Simulation summary

We ran r2SCAN on Mg$_{2}$TiCo$_{5}$B$_{2}$ (P4/mbm) and found that its mean atomic volume is 10.8 A^3/atom.